First-principles data

1. hexagonal TaV5 (P63/mmc, hexagonal): r2SCAN avg. Bader charge (Ta) 0.13 e, avg. Bader charge (V) -0.03 e
2. Al5As2Bi3 (R3m): PET-OMat-S (machine-learned potential) C44 24.84 GPa, Hill-averaged Poisson ratio 0.261, polycrystalline P-wave velocity 3.987 km s⁻¹, S-wave velocity of the polycrystalline material 2.267 km s⁻¹, elastic Debye temperature θ_D 243.3 K
3. Fe3Sn2 (R-3m), -3% biaxial strain in the (0001) plane: MACE-MPA-0 (machine-learned potential) total energy per atom referenced to zero strain 22.15 meV per atom, average of the two in-plane principal stresses (tension taken as positive) -8.276 GPa
4. Ir7Sn (Fm-3m), on the lattice of Ir7Al: HSE06 calculated E_gap 0.0 eV
5. orthorhombic ordered Ge0.2Si0.8C (Imm2, orthorhombic), on the lattice of SnSi4C5: HSE06 calculated lowest direct band-gap energy E_dir 2.240 eV
6. tetragonal ordered Sn0.5Si0.5Se2 (P-42c, tetragonal): HSE06+SOC intrinsic Seebeck coefficient at 900 K -605 μV K⁻¹
7. monoclinic ordered CdSnSb1.5As0.5 (C2, monoclinic): r2SCAN+rVV10 net magnetization 0.0 μ_B/atom
8. triclinic Bi2MnO6Y (P1, triclinic): r2SCAN+U stiffness coefficient c44 41.8 GPa, stiffness coefficient c55 34.9 GPa, stiffness coefficient c66 63.7 GPa, stiffness coefficient c14 -15.0 GPa, stiffness coefficient c15 -3.0 GPa, stiffness coefficient c16 21.5 GPa